First-principles data

rhombohedral RbNa2Cu3P2 (No. 166) by r2SCAN shifted to the HSE06 gap → computed absorption onset relative to the band gap 0.01 eV, energy at which direct absorption first reaches 10 per micrometre 1.99 eV, 589 nm absorption coefficient due to k-conserving transitions 14 per μm, maximum theoretical PV efficiency for a 0.5-micrometer-thick absorber (direct absorption only) 32.8 %
monoclinic Li4BiGaO6 (No. 5) by DFT (r2SCAN) → convex hull distance ΔE_hull 9 meV per atom, E_coh per atom 4.22 eV atom⁻¹, density 5.75 g/cm3, formation energy per atom including spin-orbit coupling -1.810 eV atom⁻¹